First-principles data

Crystal & Symmetry & Method & Remark & Result \\
\hline
La2Ni4IrGe3 & P-4m2, No. 115 & DFT (r2SCAN) & - & total magnetic moment per formula unit 0.77 μB \\
RuPtAgAl & F-43m, No. 216 & r²SCAN+SOC & another spin order may be lower & net moment 1.04 μB/formula unit \\
Na2LiFe2O5 & P1, No. 1 & DFT (r2SCAN) & - & total spin moment per formula unit 1.0 μB \\
Rh2SnTe & Pmn21 & r²SCAN+rVV10 & - & total spin moment 0.00 μB per formula unit \\
NH4F & P6_3mc, No. 186 & DFT-PBE & - & net moment 0.00 μB/formula unit \\
SrRhAl4Si2 & R-3m, No. 166 & DFT (r2SCAN) & - & net magnetic moment 0.00 μB/formula unit \\
Li3Ti3Ta5Ir8Si8 & R3m & DFT (r2SCAN) & - & net magnetic moment 0.00 μB per formula unit \\
OsO2 & P-31m, No. 162 & DFT-PBEsol & - & magnetic moment 0.00 μB per formula unit \\